Calculated properties

When AgSn4Se5 in I4/m is calculated with r²SCAN+rVV10 (remark: metallic, and in good metals electrons carry most of the heat), the ratio of bulk to shear moduli (K/G) is 2.66, the speed of sound (longitudinal) is 3.74 km s⁻¹, the S-wave velocity VS is 1.87 km s⁻¹, the vm is 2.10 km s⁻¹, the ΘD is 214 K and the lower limit of lattice thermal conductivity is 0.49 W/m-K.

When C12H6N2O4Pb in Pmn21, No. 31 is calculated with r²SCAN+rVV10, the ratio of bulk to shear moduli (K/G) is 2.96, the speed of sound (longitudinal) is 4.14 km s⁻¹, the S-wave velocity VS is 2.00 km s⁻¹, the vm is 2.24 km s⁻¹, the ΘD is 307 K and the lower limit of lattice thermal conductivity is 0.96 W/m-K.

We ran r²SCAN on Pd6Mg5Si in Cmmm, No. 65 (remark: metallic, and in good metals electrons carry most of the heat) and found that its ratio of bulk to shear moduli (K/G) is 3.49, its speed of sound (longitudinal) is 4.62 km s⁻¹, its S-wave velocity VS is 2.11 km s⁻¹, its vm is 2.37 km s⁻¹, its ΘD is 285 K and its lower limit of lattice thermal conductivity is 0.80 W/m-K.

When BeSiSb2 in I-42d is calculated with r²SCAN+rVV10, the ratio of bulk to shear moduli (K/G) is 1.43, the speed of sound (longitudinal) is 5.09 km s⁻¹, the S-wave velocity VS is 3.06 km s⁻¹, the vm is 3.39 km s⁻¹, the ΘD is 348 K and the lower limit of lattice thermal conductivity is 0.74 W/m-K.

We ran r²SCAN on Pt4Pd3Ta in I4/mmm, No. 139 (remark: metallic, and in good metals electrons carry most of the heat) and found that its ratio of bulk to shear moduli (K/G) is 2.67, its speed of sound (longitudinal) is 4.50 km s⁻¹, its S-wave velocity VS is 2.25 km s⁻¹, its vm is 2.52 km s⁻¹, its ΘD is 302 K and its lower limit of lattice thermal conductivity is 0.81 W/m-K.

When Mg2LaP2 in P-3m1, No. 164 is calculated with r²SCAN (remark: metallic, and in good metals electrons carry most of the heat), the ratio of bulk to shear moduli (K/G) is 1.50, the speed of sound (longitudinal) is 6.10 km s⁻¹, the S-wave velocity VS is 3.62 km s⁻¹, the vm is 4.01 km s⁻¹, the ΘD is 424 K and the lower limit of lattice thermal conductivity is 0.94 W/m-K.

When BaFe2P2 in I4/mmm is calculated with r²SCAN (remark: metallic, and in good metals electrons carry most of the heat), the ratio of bulk to shear moduli (K/G) is 1.37, the speed of sound (longitudinal) is 4.82 km s⁻¹, the S-wave velocity VS is 2.93 km s⁻¹, the vm is 3.24 km s⁻¹, the ΘD is 360 K and the lower limit of lattice thermal conductivity is 0.83 W/m-K.

We ran r²SCAN on Al4ZnRu3 in P4/mmm, No. 123 (remark: metallic, and in good metals electrons carry most of the heat) and found that its ratio of bulk to shear moduli (K/G) is 1.76, its speed of sound (longitudinal) is 6.64 km s⁻¹, its S-wave velocity VS is 3.78 km s⁻¹, its vm is 4.20 km s⁻¹, its ΘD is 525 K and its lower limit of lattice thermal conductivity is 1.4 W/m-K.